Q: What does r2SCAN with HSE06 band edges give for Cu2As on ZnO(0001) (remark: this method failed its lab check)?
A: The n-type barrier height is -0.11 eV and the p-type barrier height is 2.60 eV.

Q: What does r2SCAN with HSE06 band edges give for Zr3Si2 in contact with Si(111), with C segregation (remark: this method failed its lab check)?
A: The n-type barrier height is 0.41 eV and the p-type barrier height is 0.71 eV.

Q: What does r2SCAN+rVV10 with HSE06 band edges give for RuAl2(001) covered by HoRh(111) (remark: this method failed a lab check: a barrier's change between two metals on one substrate; 4f levels left out)?
A: The n-type barrier height is 0.97 eV and the p-type barrier height is -0.38 eV.

Q: What does r2SCAN with HSE06 band edges give for La in contact with ZnTe(001) (remark: this method failed a lab check: a barrier's change between two contacts on one III–V crystal; this method failed a lab check: a barrier's change between two nitrides or other such compounds on Si or Ge)?
A: The n-type barrier height is 0.25 eV and the p-type barrier height is 1.71 eV.

Q: What does r2SCAN with HSE06 band edges give for Nb3Sn in contact with AlN(0001) (remark: this method failed its lab check)?
A: The n-type barrier height is 2.43 eV and the p-type barrier height is 3.18 eV.

Task: estimate the r2SCAN with HSE06 band edges result for HfW2 in contact with CdS(10-10) (remark: this method failed its lab check).
Answer: n-type barrier height 0.28 eV and p-type barrier height 1.88 eV

Q: What does r2SCAN with HSE06 band edges give for ScB12 in contact with Si(100) (remark: this method failed its lab check)?
A: The n-type barrier height is 0.17 eV and the p-type barrier height is 0.95 eV.

Task: estimate the r2SCAN with HSE06 band edges result for RhIn on N-terminated diamond(110) (remark: this method failed its lab check).
Answer: n-type barrier height 3.09 eV and p-type barrier height 2.21 eV

Q: What does r2SCAN+rVV10 with HSE06 band edges give for NdS2(100) covered by PrPt2(100) (remark: this method failed a lab check: a barrier's change between two metals on one substrate; 4f levels left out)?
A: The n-type barrier height is -0.293 eV and the p-type barrier height is 1.31 eV.

Task: estimate the r2SCAN+rVV10 with HSE06 band edges result for 1L-SnSe on an Os(10-10) electrode (remark: the sheet didn't stay whole; this method failed a lab check: a barrier's change between two contacts, against spectra).
Answer: n-type barrier height 0.639 eV and p-type barrier height 0.906 eV

Q: What does r2SCAN with HSE06 band edges give for ZrAl3 in contact with diamond(100) (remark: this method failed its lab check)?
A: The n-type barrier height is 4.19 eV and the p-type barrier height is 1.10 eV.

Task: estimate the r2SCAN+rVV10 with HSE06 band edges result for Fm-3m Pt(100) on Fd-3m MgAl2O4(100), fit 4 (remark: this method failed a lab check: a barrier's change between two metals on one substrate).
Answer: n-type barrier height 3.90 eV and p-type barrier height 3.37 eV